r2SCAN+rVV10 predicts that CoN2Se2 (C2/m) has a bare intraband plasma frequency ħω_p of 2.02 eV, an unscreened plasma energy (minimum over polarisation directions) of 0.14 eV, a lowest plasmon frequency of 0.68 eV, an extent of the optically clear region above the plasmon energy of 0.00 eV, an opaque-surface solar absorptance α_sol of 64 % and a visible light transmittance of a 10 nm film of 37 %. r2SCAN gives Ga2Sn (I4/mmm) a bare intraband plasma frequency ħω_p of 11.39 eV, an unscreened plasma energy (minimum over polarisation directions) of 10.14 eV, a lowest plasmon frequency of 13.50 eV, a −Re(ε)/Im(ε) at a wavelength of 633 nm of 2.5, an opaque-surface solar absorptance α_sol of 9 % and a visible light transmittance of a 10 nm film of 9 %. r2SCAN+rVV10 predicts that SrCa2F (Fd-3m) has a bare intraband plasma frequency ħω_p of 2.65 eV, a lowest plasmon frequency of 4.08 eV, an extent of the optically clear region above the plasmon energy of 0.16 eV, a −Re(ε)/Im(ε) at a wavelength of 633 nm of 0.91, an opaque-surface solar absorptance α_sol of 33 % and a visible light transmittance of a 10 nm film of 66 %. r2SCAN predicts that PtCu4Au3 (I4/mmm, #139) has a bare intraband plasma frequency ħω_p of 7.07 eV, an unscreened plasma energy (minimum over polarisation directions) of 6.94 eV, a −Re(ε)/Im(ε) at a wavelength of 633 nm of 0.79, an opaque-surface solar absorptance α_sol of 29 %, a visible light transmittance of a 10 nm film of 31 % and a hyperbolic bandwidth of 0.00 eV. r2SCAN gives Y3CuAl3Ge2 (P-62m, #189) a bare intraband plasma frequency ħω_p of 3.46 eV, an unscreened plasma energy (minimum over polarisation directions) of 3.00 eV, a lowest plasmon frequency of 15.05 eV, an opaque-surface solar absorptance α_sol of 45 %, a visible light transmittance of a 10 nm film of 21 % and a hyperbolic bandwidth of 0.00 eV. r2SCAN predicts that RuPdZnGa (Pmmm, #47) has a bare intraband plasma frequency ħω_p of 5.14 eV, an unscreened plasma energy (minimum over polarisation directions) of 4.11 eV, a lowest plasmon frequency of 19.44 eV, an opaque-surface solar absorptance α_sol of 45 %, a visible light transmittance of a 10 nm film of 25 % and a hyperbolic bandwidth of 0.00 eV. r2SCAN predicts that SrAu4Al4 (I4/m, #87) has a bare intraband plasma frequency ħω_p of 3.34 eV, an unscreened plasma energy (minimum over polarisation directions) of 3.20 eV, a lowest plasmon frequency of 10.85 eV, an opaque-surface solar absorptance α_sol of 44 %, a visible light transmittance of a 10 nm film of 17 % and a hyperbolic bandwidth of 0.00 eV. r2SCAN predicts that CrAlSi (Fdd2) has a bare intraband plasma frequency ħω_p of 2.71 eV, an unscreened plasma energy (minimum over polarisation directions) of 2.64 eV, a lowest plasmon frequency of 20.14 eV, an opaque-surface solar absorptance α_sol of 54 %, a visible light transmittance of a 10 nm film of 30 % and a hyperbolic bandwidth of 0.00 eV. r2SCAN predicts that Pt2Sb (Aea2) has a bare intraband plasma frequency ħω_p of 3.12 eV, an unscreened plasma energy (minimum over polarisation directions) of 2.74 eV, a lowest plasmon frequency of 14.51 eV, a −Re(ε)/Im(ε) at a wavelength of 633 nm of 0.05, an opaque-surface solar absorptance α_sol of 39 % and a visible light transmittance of a 10 nm film of 18 %. r2SCAN predicts that NiCuAl (P63/mmc, #194) has a bare intraband plasma frequency ħω_p of 7.10 eV, a lowest plasmon frequency of 17.20 eV, a −Re(ε)/Im(ε) at a wavelength of 633 nm of 0.25, an opaque-surface solar absorptance α_sol of 34 %, a visible light transmittance of a 10 nm film of 34 % and a hyperbolic bandwidth of 0.00 eV. r2SCAN predicts that BaCaPdAg (R3m, #160) has a bare intraband plasma frequency ħω_p of 3.46 eV, an unscreened plasma energy (minimum over polarisation directions) of 3.21 eV, a lowest plasmon frequency of 7.91 eV, a −Re(ε)/Im(ε) at a wavelength of 633 nm of 0.53, an opaque-surface solar absorptance α_sol of 45 % and a visible light transmittance of a 10 nm film of 44 %. r2SCAN predicts that Sc2PtCu (P4/mmm) has a bare intraband plasma frequency ħω_p of 5.78 eV, an unscreened plasma energy (minimum over polarisation directions) of 5.54 eV, a lowest plasmon frequency of 12.99 eV, a −Re(ε)/Im(ε) at a wavelength of 633 nm of 0.68, an opaque-surface solar absorptance α_sol of 39 % and a visible light transmittance of a 10 nm film of 52 %. r2SCAN+rVV10 gives InSb2Te (C2/m, #12) a bare intraband plasma frequency ħω_p of 5.37 eV, an unscreened plasma energy (minimum over polarisation directions) of 3.74 eV, a lowest plasmon frequency of 5.34 eV, a −Re(ε)/Im(ε) at a wavelength of 633 nm of 0.69, an opaque-surface solar absorptance α_sol of 29 % and a visible light transmittance of a 10 nm film of 15 %. r2SCAN predicts that Ti3GaC (Cmcm, #63) has a bare intraband plasma frequency ħω_p of 3.79 eV, an unscreened plasma energy (minimum over polarisation directions) of 2.36 eV, a lowest plasmon frequency of 18.12 eV, an opaque-surface solar absorptance α_sol of 49 %, a visible light transmittance of a 10 nm film of 25 % and a hyperbolic bandwidth of 0.00 eV. r2SCAN gives Pd8Zn (I4/mmm, #139) a bare intraband plasma frequency ħω_p of 5.88 eV, an unscreened plasma energy (minimum over polarisation directions) of 5.74 eV, a lowest plasmon frequency of 7.60 eV, a −Re(ε)/Im(ε) at a wavelength of 633 nm of 0.78, an opaque-surface solar absorptance α_sol of 27 % and a visible light transmittance of a 10 nm film of 24 %. r2SCAN predicts that ZrRh2Zn (Fm-3m, #225) has a bare intraband plasma frequency ħω_p of 3.13 eV, a lowest plasmon frequency of 14.17 eV, a −Re(ε)/Im(ε) at a wavelength of 633 nm of 0.31, an opaque-surface solar absorptance α_sol of 43 %, a visible light transmittance of a 10 nm film of 38 % and an average interband contribution to Im(ε) in the 800–2500 nm range of 46.